With r2SCAN, we obtain for Ti2Ge (P63/mmc) a root-mean-square Fermi velocity of 2.13 10⁵ m/s, a plasma frequency along a of 0.58 eV, a plasma frequency along b of 0.58 eV and a plasma frequency along c of 0.77 eV.
With r2SCAN, we obtain for LaCu11Al (C2/m) a root-mean-square Fermi velocity of 5.35 10⁵ m/s, a plasma frequency along a of 3.53 eV, a plasma frequency along b of 4.49 eV and a plasma frequency along c of 4.65 eV.
With r2SCAN, we obtain for Co2HfSi2 (I4/mmm) a root-mean-square Fermi velocity of 5.04 10⁵ m/s, a plasma frequency along a of 3.78 eV, a plasma frequency along b of 3.78 eV and a plasma frequency along c of 5.68 eV.
Calculations on D022 titanium trialuminide with r2SCAN yield a root-mean-square Fermi velocity of 5.46 10⁵ m/s, a plasma frequency along a of 4.54 eV, a plasma frequency along b of 4.54 eV and a plasma frequency along c of 4.14 eV.
With r2SCAN, we obtain for HgTiS2 (P63/mmc) a root-mean-square Fermi velocity of 3.21 10⁵ m/s, a plasma frequency along a of 2.11 eV, a plasma frequency along b of 2.11 eV and a plasma frequency along c of 1.23 eV.
Calculations on CoO4Sr2 (I4/mmm) with r2SCAN yield a root-mean-square Fermi velocity of 3.60 10⁵ m/s, a plasma frequency along a of 3.43 eV, a plasma frequency along b of 3.43 eV and a plasma frequency along c of 0.42 eV.
Calculations on CaGe2 (P63mc) with r2SCAN yield a root-mean-square Fermi velocity of 4.50 10⁵ m/s, a plasma frequency along a of 1.53 eV, a plasma frequency along b of 1.53 eV and a plasma frequency along c of 1.42 eV.
With r2SCAN, we obtain for Ga3InMg6 (P21/m) a root-mean-square Fermi velocity of 8.72 10⁵ m/s, a plasma frequency along a of 6.01 eV, a plasma frequency along b of 6.31 eV and a plasma frequency along c of 5.42 eV.